First-principles data

Task: estimate the r2SCAN+U result for FeCuRbF$_{7}$ (space group Pc).
Answer: magnetic moment 0.00 μB/formula unit

Q: What does r²SCAN give for barium tin fluoride (BaSnF4) (space group P4/mmm, No. 123)?
A: The magnetic moment is 0.00 μB/formula unit.

Task: estimate the r²SCAN result for Nb$_{5}$Ge$_{3}$B (space group I4/mcm).
Answer: net moment per formula unit 0.00 μB

Task: estimate the LDA+U+SOC result for PuI$_{3}$ (space group Cmcm) (remark: doubtful: differences from other cells or methods may come from unequal k-meshes, smearings or other settings).
Answer: total spin moment 4.56 μB/formula unit

Q: What does r²SCAN give for CrAgBaSe$_{3}$ (space group P2$_{1}$/m)?
A: The total spin moment is 0.00 μB per formula unit.

Q: What does r²SCAN give for Pt$_{4}$CaSi$_{4}$ (space group I4/m)?
A: The net moment per formula unit is 0.00 μB.

Q: What does GGA-PBEsol give for Ti$_{2}$HfC$_{3}$ (space group Immm)?
A: The total spin moment is 0.00 μB/formula unit.

Task: estimate the r2SCAN+U result for Cr$_{3}$In$_{5}$O$_{12}$ (space group I2$_{1}$3).
Answer: total magnetic moment per formula unit 9.0 μB

Q: What does r²SCAN give for Sc4TiN5 (space group I4/m)?
A: The magnetic moment is 0.00 μB/formula unit.

Q: What does r2SCAN0 give for CsPO3 (space group P213)?
A: The magnetic moment is 0.00 μB per formula unit.

Q: What does r²SCAN give for Sc$_{7}$B$_{2}$N$_{5}$H$_{2}$ (space group P3m1)?
A: The magnetic moment is 0.00 μB/formula unit.

Q: What does r²SCAN give for ZrVAs (space group P21/m)?
A: The magnetic moment per formula unit is 0.00 μB.

Task: estimate the r²SCAN result for Ti3CO (space group C2/c).
Answer: magnetic moment per formula unit 0.00 μB

Q: What does r²SCAN give for Ga$_{9}$Tl$_{3}$O$_{2}$S$_{13}$ (space group P-6)?
A: The M$_{tot}$ per f.u. is 0.00 μ_B.

Q: What does HSEsol give for LiBaInSb2 (space group I-4m2)?
A: The M$_{tot}$ per f.u. is 0.00 μ_B.

Q: What does r2SCAN+rVV10 give for MnCoTe$_{2}$ (space group P-4m2)?
A: The net magnetic moment is 0.00 μB/formula unit.

Task: estimate the r2SCAN+D4 result for Ga$_{2}$Bi$_{2}$Te$_{5}$ (space group P-3m1).
Answer: total magnetic moment 0.00 μB/formula unit

Q: What does r2SCAN+U+rVV10 give for MnB$_{2}$O$_{4}$ (space group Pbcn)?
A: The total spin moment is 0.00 μB/formula unit.

Task: estimate the GGA-PBEsol result for RuNi4Ag3 (space group P1) (remark: another spin order may be lower).
Answer: net moment 2.34 μB/formula unit

Q: What does r²SCAN give for Pt$_{3}$La (space group Pm-3m)?
A: The total magnetic moment per formula unit is 0.00 μB.

Q: What does r²SCAN give for NaCrVO5 (space group Pmn21)?
A: The magnetic moment is 0.00 μB/formula unit.

Task: estimate the GGA-PBEsol result for CuLiO$_{2}$ (space group R-3m).
Answer: total magnetic moment per formula unit 0.00 μB

Task: estimate the r²SCAN result for MgCdGe2As4 (space group I-4).
Answer: net moment per formula unit 0.00 μB

Task: estimate the PBEsol+SOC result for Cd$_{2}$Pd$_{5}$Ni (space group I4/mmm) (remark: another spin order may be lower).
Answer: total magnetic moment 1.08 μB/formula unit